* CsRhPd3Te2 (space group Amm2, No. 38): r2SCAN G-modulus 20 GPa, modulus of elasticity 51 GPa
* Ti3IrAl2C (space group Fd-3m, No. 227): r2SCAN G-modulus 116 GPa, modulus of elasticity 289 GPa, Poisson's ratio 0.25, D_calc 6.90 g/cm^3, modulus of hydrostatic compression 190 GPa, universal anisotropy factor A_U 0.00
* Ti8N5 (space group R-3m): r2SCAN G-modulus 99 GPa, modulus of elasticity 258 GPa
* Sr2MnTiO5 (space group Ima2, No. 46): r²SCAN+U G-modulus 60.3 GPa, modulus of elasticity 155 GPa, Poisson's ratio 0.29, D_calc 4.82 g/cm^3, modulus of hydrostatic compression 119 GPa, universal anisotropy factor A_U 0.20
* Pd2HfIn (space group Fm-3m, No. 225): r2SCAN G-modulus 38.4 GPa, modulus of elasticity 107 GPa, Poisson's ratio 0.39, D_calc 12 g/cm^3, modulus of hydrostatic compression 160 GPa, universal anisotropy factor A_U 3.1
* Ag2NiCrF7 weberite: r²SCAN+U G-modulus 30.2 GPa, modulus of elasticity 81.2 GPa, Poisson's ratio 0.35, D_calc 5.32 g/cm^3, modulus of hydrostatic compression 86.9 GPa, universal anisotropy factor A_U 0.31
* Ba2GaGeN (space group P21/m, No. 11): r2SCAN G-modulus 25 GPa, modulus of elasticity 64 GPa
* Na2S4O6·2H2O (space group C2): r²SCAN+rVV10 G-modulus 11 GPa, modulus of elasticity 29 GPa
* HfNCl (space group R-3m, No. 166): r²SCAN+rVV10 G-modulus 27.3 GPa, modulus of elasticity 71.0 GPa, Poisson's ratio 0.30, D_calc 7.46 g/cm^3, modulus of hydrostatic compression 41.2 GPa, universal anisotropy factor A_U 4.8
* Sc3AgZn8 (space group P3m1, No. 156): r2SCAN G-modulus 50.4 GPa, modulus of elasticity 128 GPa, Poisson's ratio 0.27, D_calc 6.59 g/cm^3, modulus of hydrostatic compression 93.9 GPa, universal anisotropy factor A_U 0.18
* SrYIrO6 (space group P-31c): r2SCAN G-modulus 37.3 GPa, modulus of elasticity 97.4 GPa, Poisson's ratio 0.31, D_calc 5.69 g/cm^3, modulus of hydrostatic compression 71.1 GPa, universal anisotropy factor A_U 1.2
* GeSi7 (space group P-43m, No. 215): r2SCAN G-modulus 67 GPa, modulus of elasticity 163 GPa